Compound  Space group  Theory  Result
Rb2ReF6  P-3m1  r2SCAN meta-GGA  closest Re–F contact distance 1.96 Å; closest Rb–F contact distance 2.92 Å
CaAgSb  Pnma  r2SCAN meta-GGA  closest Ag–Sb contact distance 2.87 Å; closest Ca–Sb contact distance 3.18 Å
Ba4Au3Al  Pmm2  r2SCAN meta-GGA  closest Au–Al contact distance 2.70 Å; distance between nearest gold atoms 3.02 Å; closest Ba–Au contact distance 3.34 Å; closest Ba–Al contact distance 3.38 Å
HgMo6S8  R-3  r2SCAN meta-GGA  closest Hg–S contact distance 2.41 Å; closest Mo–S contact distance 2.41 Å